First-principles data

1. Ba3InS4Cl [I4/mcm]: r²SCAN+rVV10 CBM effective mass 0.53 m_0
2. Ca3(PO4)2 [R-3m], p-type carriers: r²SCAN+SOC 900 K Seebeck coefficient when doped to 1e+18 carriers per cubic centimeter 862 μV K⁻¹, 900 K Seebeck coefficient when doped to 1e+19 carriers per cubic centimeter 663 μV K⁻¹, 900 K Seebeck coefficient when doped to 1e+20 carriers per cubic centimeter 465 μV K⁻¹, 900 K Seebeck coefficient when doped to 1e+21 carriers per cubic centimeter 268 μV K⁻¹
3. InNbCl5 [Imma]: PET-MAD-S 1.6 (machine-learned potential) (remark: without LO-TO splitting) highest Γ-point phonon frequency 366 cm^-1
4. La5Se5S [C2/m]: r²SCAN+rVV10 atomic volume 29.8 Å^3/atom
5. In2AlF6 [C2/m]: r2SCAN elastic stiffness constant C44 27.5 GPa, elastic stiffness constant C55 52.2 GPa, elastic stiffness constant C66 11.7 GPa, elastic stiffness constant C15 -23.1 GPa, elastic stiffness constant C25 28.0 GPa, elastic stiffness constant C35 21.7 GPa
6. CaC2(310) [I4/mmm], terminated by CaC2 over CaC2, from the bulk band edges: r2SCAN surface IP 5.36 eV
7. Ge, substitutional As neighboring substitutional As: HSE06 binding energy of the complex ((As_Ge–As_Ge)[2+] formed from As_Ge[+] + As_Ge[+], energy released on pairing) -0.55 eV, binding energy of the complex ((As_Ge–As_Ge)[+] formed from As_Ge[+] + As_Ge[+] + e⁻, energy released on pairing) -0.11 eV, binding energy of the complex ((As_Ge–As_Ge)[0] formed from As_Ge[+] + As_Ge[+] + 2 e⁻, energy released on pairing) 0.19 eV
8. UO3 [Pm-3m], interstitial O: r²SCAN with HSE06 band edges (remark: The perfect crystal gains by a distortion that a defect or a carrier set off in another calculation, so it is probably unstable at 0 K, and these numbers are for the undistorted form) number of unpaired electrons in the +2 charge state 0.00, number of unpaired electrons in the +1 charge state 1, number of unpaired electrons in the 0 charge state 0.00, number of unpaired electrons in the -2 charge state 0.00